[DFT (PBE)] Na4MoO5 (P-1): total spin moment = 0.00 μB/formula unit
[r2SCAN meta-GGA] titanium manganese iron silicide TiMnFe4Si2 (#123): total spin moment = 0.00 μB/formula unit
[r²SCANh] platinum(II) sulfide (#131): total spin moment = 0.00 μB/formula unit
[r2SCAN meta-GGA] Mg2MnRuN4 (P-1): total spin moment = 0.00 μB/formula unit
[r²SCAN+rVV10] La4SbTe3 (#139): total spin moment = 0.00 μB/formula unit
[vdW-DF-cx] neptunium iridium silicide NpIr2Si2 (#129) (remark: not the ground state): total spin moment = 3.40 μB/formula unit
[r2SCAN meta-GGA] Ti2Mn2Rh2GeSi (P-4m2): total spin moment = 0.00 μB/formula unit
[r²SCAN+rVV10] Be5SiAs2Se4 (#115): total spin moment = 0.00 μB/formula unit
[r²SCAN+rVV10] PdGe4O4 (#216): total spin moment = 0.00 μB/formula unit
[r2SCAN meta-GGA] FeIrMnAl intermetallic (#216) (remark: other calculations of this phase find no net moment): total spin moment = 6.95 μB/formula unit
[DFT (PBEsol)] Al5Se8 (F-43m): total spin moment = 0.00 μB/formula unit
[r2SCAN meta-GGA] gadolinium nickel phosphide GdNi4P2 (#136): total spin moment = 0.00 μB/formula unit